DFT results

r2SCAN+rVV10 shifted to the HSE06 gap run on PmTl3Se3 (P21/m) finished: principal refractive index at 589 nm (31° from a) = 3.30, refractive index n along [010] at λ = 589 nm = 3.33, RI at 589 nm (40° from the c axis) = 3.46
r2SCAN+rVV10 shifted to the HSE06 gap run on Ag2Y3KSe6 (C2/m) finished: principal refractive index at 589 nm (27° from a) = 2.67, RI at 589 nm (42° from the c axis) = 2.78, refractive index n along [010] at λ = 589 nm = 2.81
r2SCAN+rVV10 shifted to the HSE06 gap run on MgRb2Po2 (Ibam) finished: index of refraction along a at a wavelength of 589 nm = 2.39, refractive index n along [010] at λ = 589 nm = 2.39, refractive index for 589 nm light polarised parallel to the c-axis = 2.46
r2SCAN+rVV10 shifted to the HSE06 gap run on Sn3PbBr8 (R-3m) finished: n(E ⊥ c) at 589 nm = 2.44, refractive index for 589 nm light polarised parallel to the c-axis = 2.35